Simulation summary

LaRh (Cmcm) | r2SCAN | electron phonon coupling lambda: 0.23 | three lowest branches share of lambda: 40 % | superconducting temperature: 0.00 K | superconducting temperature anisotropic: 0.00 K | Sommerfeld coefficient with phonon enhancement: 1.9 mJ/(K² mol of formula units) | states of both spins at Fermi level: 0.33 per eV per atom